Computed values

DFT-PBE predicts that Co5Ca4Sr (P21/m) has a unit-cell volume of 463.6 Å³ and a number of formula units Z of 2. PBE+D3(BJ) gives gamma-InSe a unit-cell volume (hexagonal axes, 12 atoms) of 351.8 Å³. DFT-PBEsol gives La2Ga2Te2SeS (Pm) a unit-cell volume (8 atoms) of 204.4 Å³. hybrid DFT (HSE06) gives InK2CsCl6 (R3) a unit-cell volume (hexagonal axes) of 1058 Å³ and a number of atoms in the cell of 30. DFT-PBEsol gives ZnMg2Si2 (P2/c) a unit-cell volume of 186.9 Å³ and a number of formula units Z of 2. DFT-PBEsol predicts that TaTiSi4 (C2/m) has a unit-cell volume of 344.5 Å³, a number of formula units Z of 4 and a volume per atom of 14.35 Å³. PET-OMat-S+D3(BJ) (machine-learned potential) predicts that Sn3GeS4Se4 (Pm) has a unit-cell volume (12 atoms) of 281.9 Å³. r²SCAN+U gives La3Br7 (Im-3m) a unit-cell volume (Z = 4) of 1253 Å³. DFT (LDA) gives TaNi2Ga (Fm-3m) a unit-cell volume of 200.7 Å³ and a number of atoms in the cell of 16. r²SCAN+U predicts that CrCl2 (P21/c) has a unit-cell volume (6 atoms) of 140.8 Å³. r²SCAN+rVV10 gives Bi2Sn2Te5 (P3m1) a unit-cell volume of 302.9 Å³ and a number of formula units Z of 1. DFT-PBEsol gives Al3NiCuIrSc3 (P-62m) a unit-cell volume of 296.8 Å³ and a number of formula units Z of 2. r²SCAN+D4 gives 1T-TiTe2 (P-3m1) a unit-cell volume of 83.07 Å³ and a number of atoms in the cell of 3. DFT (r2SCAN) gives Bi2Ni4Zr3Sb2 (I-42m) a unit-cell volume (Z = 2) of 457.3 Å³ and a volume per atom of 20.79 Å³. DFT-PBEsol gives SnInY4C2 (P-6m2) a unit-cell volume of 176.2 Å³ and a number of atoms in the cell of 8. MACE-MPA-0 (machine-learned potential) gives MnCrO4 (Cmcm) (remark: not the ground state) a unit-cell volume (Z = 4) of 328.0 Å³ and a volume per atom of 13.67 Å³. DFT (r2SCAN) gives GdSc (Pm-3m) (remark: not the ground state) a unit-cell volume (Z = 1) of 57.35 Å³. DFT-PBEsol gives AlAgSiSe4 (I-4) a unit-cell volume of 332.0 Å³, a number of formula units Z of 2 and a volume per atom of 23.71 Å³. DFT (r2SCAN) gives ScAuS2 (R-3m) a unit-cell volume (hexagonal axes) of 272.9 Å³, a number of atoms in the cell of 12 and a volume per atom of 22.74 Å³. DFT-PBEsol gives LaY2Fe9 (R-3m) a unit-cell volume (hexagonal axes, 36 atoms) of 526.1 Å³. hybrid DFT (HSE06) predicts that ZrScSe3 (P-6c2) has a unit-cell volume of 241.4 Å³ and a number of atoms in the cell of 10. vdW-DF-cx gives TaNb4CrN6 (P3m1) a unit-cell volume (Z = 1) of 124.1 Å³. DFT (r2SCAN) gives Ca4TeSeS2 (R-3m) a unit-cell volume (hexagonal axes) of 624.2 Å³, a number of formula units Z of 3 and a volume per atom of 26.01 Å³. r²SCAN+U+rVV10 predicts that TiBrCl2 (Cmcm) has a unit-cell volume of 418.1 Å³ and a number of atoms in the cell of 16. r²SCAN+rVV10 gives ErNaSe2 (R-3m) a unit-cell volume (hexagonal axes, Z = 3) of 294.6 Å³. DFT (r2SCAN) gives Zn6TaSc2 (P6/mmm) a unit-cell volume (Z = 1) of 145.7 Å³. r²SCAN+rVV10 gives Pb3CaSe3S (Pm-3m) a unit-cell volume (Z = 1) of 220.7 Å³. DFT (r2SCAN) predicts that BiB2O4Br (P-1) has a unit-cell volume (Z = 2) of 235.7 Å³. PET-OMAD-S+D3(BJ) (machine-learned potential) gives Mo2W2S7Te (P3m1) a unit-cell volume of 205.8 Å³ and a number of formula units Z of 1. PET-OMat-S+D3(BJ) (machine-learned potential) gives AlGa5N6 (P31m) a unit-cell volume of 135.8 Å³ and a number of formula units Z of 1. DFT-PBEsol predicts that PbTe2 (Pa-3) has a unit-cell volume (12 atoms) of 443.7 Å³. DFT (r2SCAN) predicts that MoMgO4 (P-1) has a unit-cell volume (Z = 2) of 212.9 Å³ and a volume per atom of 17.74 Å³.